Computed values

- Rb3Au3I8 (C2/c): r2SCAN+rVV10 volume of the unit cell (Z = 4) 2176 Å³, volume per atom 38.85 Å³
- Ti2HfCN2 (I4/mmm): PET-OMat-S (machine-learned potential) volume of the unit cell (Z = 2) 128.2 Å³
- tetragonal Ti4VBi2 (#140): r2SCAN volume of the unit cell (28 atoms) 574.3 Å³
- tetragonal Fe5SiB2 (#140): r2SCAN volume of the unit cell 315.8 Å³, number of atoms in the cell 32
- HgAlTeI (P3m1): r2SCAN volume of the unit cell (4 atoms) 150.0 Å³, volume per atom 37.50 Å³
- orthorhombic Mg3Hf2ZrIr3In3 (#44): r2SCAN volume of the unit cell 426.5 Å³, number of formula units Z 2
- monoclinic ScAg3As2O8 (#12): HSE06 volume of the unit cell (Z = 2) 380.9 Å³
- hexagonal LaCu2Ga3 (#191): PBEsol volume of the unit cell 101.4 Å³, number of atoms in the cell 6
- trigonal CdMg2Bi2 (#164): PBEsol volume of the unit cell (Z = 1) 140.9 Å³
- cubic Mn3Ni24AlGe4 (#221): r2SCAN volume of the unit cell 354.9 Å³, number of atoms in the cell 32, volume per atom 11.09 Å³
- phenacite-type Ge3N4: PBE volume of the unit cell 178.2 Å³, number of formula units Z 2
- cubic BaF2: HSE06 volume of the unit cell 239.3 Å³, number of formula units Z 4
- rhombohedral Li7Au2N3 (#166): LDA volume of the unit cell (hexagonal axes) 402.8 Å³, number of formula units Z 3, volume per atom 11.19 Å³
- cubic Ge2P (#216): r2SCAN volume of the unit cell (60 atoms) 1314 Å³
- tetragonal HfTiZr2O8 (#121): PBE volume of the unit cell 269.4 Å³, number of formula units Z 2
- tetragonal Rb2TeCl2Br4 (#87): vdW-DF-C09 volume of the unit cell (18 atoms) 569.3 Å³
- orthorhombic BeSiN2 (#19): r2SCAN volume of the unit cell 138.4 Å³, number of atoms in the cell 16
- tetragonal Na2AgCuI4 (#111): PBEsol volume of the unit cell 286.9 Å³, number of atoms in the cell 8, volume per atom 35.87 Å³
- orthorhombic W2MoVO8 (#35): r2SCAN volume of the unit cell 257.0 Å³, number of atoms in the cell 24
- orthorhombic In3Al2PAs4 (#44): r2SCAN volume of the unit cell (20 atoms) 510.2 Å³
- orthorhombic MgCd2SSe2 (#44): TPSS volume of the unit cell (Z = 2) 328.7 Å³, volume per atom 27.39 Å³
- monoclinic Cs2Ga2As2O (#12): LDA volume of the unit cell (Z = 2) 350.3 Å³, volume per atom 25.02 Å³
- HfPdAgIn (F-43m): vdW-DF-cx volume of the unit cell (16 atoms) 285.4 Å³
- cubic Sr2ZrFeO6 (#225): LAK volume of the unit cell (40 atoms) 502.0 Å³